First-principles data

V₄W (R3̄m, #166) / GGA-PBEsol / DOS near EF (about ±0.2 eV): 1.388 states/eV per atom / Hill shear modulus: 53.32 GPa / Young's modulus E in the Hill approximation: 148.0 GPa / C11: 284.9 GPa / C12: 182.8 GPa / C13: 189.3 GPa
B₄H₁₆LiY (P4̄2m, #111) / r2SCAN+rVV10 / average net Bader charge per Li atom: 0.91 e / average net Bader charge per Y atom: 2.11 e / average net Bader charge per B atom: 1.76 e / average net Bader charge per H atom: -0.63 e
ordered CdBeS₁.₅Se₀.₅ (Pmm2, #25) / r²SCAN / formation energy per atom: -0.9 eV/atom
CuLaOS (P4/nmm, #129), valence-band holes / HSE06 + SOC / thermoelectric power (TEP) at room temperature with doping of 1e+18 per cubic centimetre: 589 μV/K / thermoelectric power (TEP) at room temperature with doping of 1e+19 per cubic centimetre: 392 μV/K / thermoelectric power (TEP) at room temperature with doping of 1e+20 per cubic centimetre: 205 μV/K / thermoelectric power (TEP) at room temperature with doping of 1e+21 per cubic centimetre: 59 μV/K
ordered Mg₀.₅Cd₀.₅GeP₂ (I4̄, #82) / r²SCAN / average Bader volume of Mg: 6.8 Å³ / average Bader volume of Cd: 21.5 Å³ / average Bader volume of Ge: 16.8 Å³ / average Bader volume of P: 29.0 Å³
FeNi₄Pt (Cmmm, #65) / r2SCAN + SOC / magnetocrystalline anisotropy constant: 2.82 MJ/m³ / magneto-crystalline anisotropy energy E_MCA: 0.25 meV per magnetic atom / μ₀H_K: 6.5 T / magnetic hardness parameter κ: 1.71 / theoretical limit of the magnetic energy product (BH)_max: 241 kJ/m³ / μ₀M_spin: 1.10 T
Ge(111) covered by HfRh₃ / r2SCAN with HSE06 band edges (remark: this method failed its lab check) / n-SBH: 0.69 eV / p-SBH: -0.03 eV
MgRb₂Se₄Th (P2/m, #10) / HSE / calculated smallest direct gap: 2.63 eV / calculated SOC-corrected band gap: 2.56 eV / calculated lowest direct energy gap with spin–orbit effects: 2.56 eV
MnNb2O6 (C2/m) / r2SCAN+U / average Bader volume of Mn: 10.7 Å³ / average Bader volume of Nb: 9.5 Å³ / average Bader volume of O: 14.2 Å³
Al5Sb3As2 (Cm) / r²SCAN / average volume per atom: 27 A^3/atom
FeNi₆Zn (P4/mmm, #123) / HSE / calculated electronic band gap: 0.0 eV
Ba₂CaCu₂O₆Zn (101) surface (P4/mmm, #123), 11.0 Å thin film / HSE12s / calculated electronic band gap: 0.0 eV
AlAs₂B (P4̄m2, #115), ε_[001] = +1.6%, uniaxial / LDA / calculated minimum direct band gap: 0.606 eV
Cu₂MgSiTe₄ (I4̄2m, #121) / r2SCAN+rVV10 and r2SCAN / maximum longitudinal piezoelectric coefficient e33*: 0.03 C/m² / maximum longitudinal piezoelectric coefficient d33*: 0.5 pC/N / max. piezo charge constant d (shear mode): 1.2 pC/N / absolute value of the hydrostatic piezoelectric modulus dh: 0.0 pC/N / maximum longitudinal piezoelectric voltage coefficient g33*: 5.6 mV m/N / largest squared thickness coupling factor: 0.0 %
Tl2Au2P2Se6 (C2/m), electrons / HSE06 + SOC / thermoelectric power (TEP) at 900 K with doping of 1e+18 per cubic centimetre: -606 μV/K / thermoelectric power (TEP) at 900 K with doping of 1e+19 per cubic centimetre: -409 μV/K / thermoelectric power (TEP) at 900 K with doping of 1e+20 per cubic centimetre: -220 μV/K / thermoelectric power (TEP) at 900 K with doping of 1e+21 per cubic centimetre: -73 μV/K
C₉H₃BCl₄F₂N₂ (P1̄, #2), 3 GPa / LDA / electron band mass: 2.43 m_0